compound & space group & case & method & result \\
\hline
Sr2RhO4 & I4/mmm & (103) surface, ending in half a plane of O over Sr & r2SCAN & work function 5.19 eV \\
NiSnSb & Pmn2$_1$, No. 31 & 121Sb Mössbauer spectrum & r2SCAN & isomer shift against InSb (Sb) -0.67 mm/s; quadrupole coupling (Sb) 5.62 mm/s; field gradient Vzz (Sb) -12.8 ×10²¹ V/m²; field gradient's asymmetry (Sb) 0.36 \\